{"compound": "Hf3ZrN4", "space_group": "P63/mmc", "system": "(10-10) surface", "method": "r²SCAN", "work function Φ [eV]": 2.78}
{"compound": "NiBi2", "space_group": "Pa-3, #205", "system": "(1 1 0) face, thickness t = 4.6 Å", "method": "LDA", "work function Φ [eV]": 4.39}
{"compound": "TiGe", "space_group": "Pnma, #62", "system": "(2 1 0) face", "method": "r2SCAN+rVV10", "work function Φ [eV]": 4.41}
{"compound": "Er2NiIn2Sn4", "space_group": "Cmmm, #65", "system": "(1 5 1) face, without spin polarization", "method": "r2SCAN+rVV10", "work function Φ [eV]": 4.13}
{"compound": "μ-Nb6Fe7", "space_group": "R-3m, #166", "system": "(01-12) face", "method": "r²SCAN", "work function Φ [eV]": 4.16}
{"compound": "CrNb3S6", "space_group": "P6322", "system": "(10-11) surface, ending in S over S, Nb, S, S, Nb, S, S, Nb, S and Cr", "method": "r²SCAN", "work function Φ [eV]": 5.04}
{"compound": "V2Cr2C3", "space_group": "Cmcm, #63", "system": "(1 3 0) face", "method": "r²SCAN", "work function Φ [eV]": 4.34}
{"compound": "Cr2GaN", "space_group": "P6_3/mmc, #194", "system": "(10-11) face, top layer Ga, then Cr and N", "method": "r²SCAN", "work function Φ [eV]": 4.39}